Computed values

We ran DFT-PBE on FeLa2MnO6 in P4/mmm, no. 123 and found that its volume of the conventional unit cell is 116.9 Å³, its number of atoms in the cell is 10 and its volume per atom is 11.69 Å³.
When magnesium sulfide in P63mc, no. 186 is calculated with DFT-PBEsol, the volume of the conventional unit cell is 180.3 Å³ and the number of atoms in the cell is 8.
We ran DFT-r2SCAN on La2NNi in Cmcm, no. 63 and found that its volume of the conventional unit cell (Z = 4) is 327.4 Å³.
When C4TaZr3 in Pm-3m, no. 221 is calculated with MACE-MPA-0 (machine-learned potential), the volume of the conventional unit cell is 100.8 Å³, the number of atoms in the cell is 8 and the volume per atom is 12.59 Å³.
When FeRh14V in P4/mmm, no. 123 is calculated with DFT-r2SCAN, the volume of the conventional unit cell (Z = 1) is 217.4 Å³ and the volume per atom is 13.59 Å³.
When MnPdP2O7 in C2/c is calculated with PBE+U, the volume of the conventional unit cell (Z = 4) is 625.7 Å³ and the volume per atom is 14.22 Å³.
When tin in Im-3m, no. 229 is calculated with DFT-r2SCAN, the volume of the conventional unit cell (12 atoms) is 532.9 Å³.
We ran DFT-r2SCAN on ScPb2NbO6 in P4/mmm and found that its volume of the conventional unit cell (Z = 1) is 134.9 Å³.
When GeNbTi2 in P21/m, no. 11 is calculated with DFT-HSE06, the volume of the conventional unit cell (Z = 2) is 129.5 Å³.
When Ir11Ni in P-6m2, no. 187 is calculated with SevenNet-l3i5 (machine-learned potential), the volume of the conventional unit cell (Z = 1) is 172.3 Å³.
We ran DFT-HSE06 on A15 V3Sn in Pm-3n and found that its volume of the conventional unit cell is 131.8 Å³, its number of atoms in the cell is 8 and its volume per atom is 16.48 Å³.
We ran RPBE on WTeMo2O12 in P4 and found that its volume of the conventional unit cell is 224.4 Å³ and its number of formula units Z is 1.